DFT results

| Compound | Space group | Theory | Remark | Magnetic moment [μB per formula unit] |
|---|---|---|---|---|
| BaRhSiO6 | P312 | HSE06 | another spin order may be lower | 3.00 |
| MgTi4N5 | R-3m | r2SCAN | - | 0.00 |
| β-beryllium dihydroxide | - | r2SCAN | - | 0.00 |
| Sc5C3As | C2/m | r2SCAN | - | 0.00 |
| HgMg2F6 | Pnma | r2SCAN | - | 0.00 |
| VTaMg2O6 | P2_1/m | r²SCAN+U | - | 0.00 |
| tetragonal lithium indate | - | PBE | - | 0.00 |
| Mn3CuK2F12 | R-3m | PBE+U | another spin order may be lower | 12.01 |
| NiPt2W | P4/mmm | HSE06 | another spin order may be lower | 2.05 |
| rock-salt thorium(IV) carbide | Fm-3m | r2SCAN | - | 0.00 |
| FeIr4 | C2/m | r2SCAN | - | 0.00 |
| PdNi11Hf2Ca2 | I4/mmm | BEEF-vdW | another spin order may be lower | 1.58 |
| double perovskite MgBa2TeO6 | - | r2SCAN | - | 0.00 |
| V2Ba2Te2O11 | P2_1/m | r2SCAN | - | 0.00 |
| ScLiCs2Br6 | R-3m | r²SCAN+rVV10 | - | 0.00 |
| PuOCl (plutonium oxide chloride) | P4/nmm | r²SCAN+U | - | 5.00 |